DFT results

* NbTlBa2O6 [R-3, no. 148]: revTPSS (remark: doubtful: it includes the strain energy of another functional's geometry) E_f -2.40 eV atom⁻¹